Simulation summary

r²SCAN run on AuPt3 (space group Cmmm, orthorhombic) finished: volume of the conventional unit cell (Z = 2) = 126.3 Å³
GGA-PBE run on VNbO4 (space group Cmmm, orthorhombic) finished: volume of the conventional unit cell (Z = 2) = 133.8 Å³, volume per atom = 11.15 Å³
rSCAN run on rock-salt BaS (space group Fm-3m) finished: volume of the conventional unit cell = 266.0 Å³, number of formula units Z = 4
GGA-PBE run on Zn2MgO3 (space group Imm2, orthorhombic) finished: volume of the conventional unit cell (Z = 2) = 147.7 Å³
r²SCAN run on AuAgIr2Hf8 (space group I4/mmm, tetragonal) finished: volume of the conventional unit cell = 470.0 Å³, number of atoms in the cell = 24
GGA-PBE run on InAlNa2Si4O12 (space group C2, monoclinic) finished: volume of the conventional unit cell = 449.6 Å³, number of formula units Z = 2
PBE+D3(BJ) run on TiZrS6 (space group Pm, monoclinic) finished: volume of the conventional unit cell = 152.4 Å³, number of formula units Z = 1
RPBE run on tetragonal CsPb2Br5 (space group I4/mcm) finished: volume of the conventional unit cell (Z = 4) = 1367 Å³